Simulation summary

HfZrAu2Ge4 [P4mm] by r2SCAN meta-GGA → NN Au–Au separation 2.76 Å, minimum Au–Ge interatomic distance 2.76 Å, NN Ge–Ge separation 2.76 Å, minimum Hf–Ge interatomic distance 2.82 Å, minimum Zr–Ge interatomic distance 2.83 Å
CdPb₄S₅ [I4/mmm, tetragonal], -1% uniaxial strain along [100] by r2SCAN meta-GGA → calculated bandgap energy 0.83 eV
fcc Cu (100) on orthorhombic BiVO₄ (010) by r2SCAN+rVV10 (remark: this method failed a lab check: work of separation) → work of separation (WoS) 1.07 J/m^2
Er(OH)Se [P2₁/c, monoclinic] by r2SCAN+rVV10 → volumetric mass density 7.11 g cm⁻³, formation energy ΔEcp relative to the most competing phases -4 meV/atom
K2Tc3S6 [C2/c] by r2SCAN meta-GGA → single-crystal elastic constant C46 3.0 GPa
Ag₂GaBO₄ [I-4, tetragonal], V_{Ag}, site 2c at 0 0.5 0.25 by r2SCAN with HSE06 band edges → (0/-1) acceptor level above the valence band 1.07 eV, (0/-1) acceptor level below the conduction band 1.00 eV
Pd₃Pt₂Sb(010) slab [Cmmm, orthorhombic] by r2SCAN meta-GGA → surface formation energy 1.31 J/m^2
NaCaFeO₂F₂ [P4/nmm, tetragonal] by r2SCAN+U → volumetric mass density 3.54 g cm⁻³, formation energy ΔEcp relative to the most competing phases 115 meV/atom
RuOF₃ [P2₁2₁2₁, orthorhombic] by r2SCAN meta-GGA → minimum Ru–O interatomic distance 1.79 Å, minimum Ru–F interatomic distance 1.83 Å
Ba₄P₃ [Pbam, orthorhombic] by r2SCAN+rVV10 and r2SCAN → electron polaron coupling constant α 1.87, conduction-band polaron binding energy 45 meV, m*_pol (electron) 1.1 m_0, Fröhlich electron-phonon coupling parameter for holes 1.87, hole-polaron binding energy Eb 45 meV, hole polaron effective mass 1.2 m_0
Sr₂YGaS₅(010) slab [Cmc2₁, orthorhombic], outermost layer S, subsurface S, from the bulk band edges by HSE06 hybrid DFT → conduction band minimum below the vacuum level 4.32 eV
BaLaIn2 [P4/mmm] by HSE06 hybrid DFT → K0 34 GPa
C₇H₁₁LaN₁₀O₆ [I2₁2₁2₁, orthorhombic] by r2SCAN+rVV10 → per-atom electron population of the occupied O(2p) states 4.9, O 2p-band center vs. VBM (occupied states) -3.17 eV, per-atom electron population of the occupied N(2p) states 3.4, N 2p-band center vs. VBM (occupied states) -3.33 eV, per-atom electron population of the occupied H(1s) states 0.5, H 1s-band center vs. VBM (occupied states) -6.03 eV
LiScO₂ (lithium scandate) [I4₁/amd, tetragonal], Sc_{Li}, in the growth that favours it most by r2SCAN with HSE06 band edges (remark: further charges may be stable) → ΔEf(q = +2) with the Fermi energy at the VBM -8.66 eV, ΔEf(q = +1) with the Fermi energy at the VBM -3.84 eV, ΔEf(q = 0) with the Fermi energy at the VBM 1.30 eV
AgCd₂InS₄ [I-42m, tetragonal], Hᵢ by HSE06 hybrid DFT → (+1/0) donor level above the valence band 1.74 eV, (+1/0) donor level below the conduction band 0.03 eV
KTl₃Br₄ [Cmmm, orthorhombic] by r2SCAN+rVV10 → energy offset between the first and second valence bands 1.19 eV